First-principles data

YZrPt₆ (P4/mmm) by DFT-r2SCAN -> unit-cell volume 133.6 Å³, number of formula units Z 1, volume per atom 16.70 Å³
NiSeTe (P213) by PET-OMat-S (machine-learned potential) -> unit-cell volume (12 atoms) 235.2 Å³
PbCdSnTe3 (P3m1) by DFT-HSE06 -> unit-cell volume (6 atoms) 189.1 Å³
LiPd2Cu9 (P-3m1) by OFR2 -> unit-cell volume 144.1 Å³, number of atoms in the cell 12